[DFT-r2SCAN] ZrSnF6 [Fm-3m]: calculated least direct gap with spin-orbit coupling = 4.58 eV
[DFT-HSE06] barium tungsten oxide [P21/c], N(O) center, site 4e at 0.22 0.73 0.55: transition level above valence band (+3/+2) = 0.94 eV, transition level below conduction band (+3/+2) = 4.20 eV, transition level above valence band (+2/+1) = 1.83 eV, transition level below conduction band (+2/+1) = 3.30 eV, transition level above valence band (+1/-1) = 2.21 eV, transition level below conduction band (+1/-1) = 2.92 eV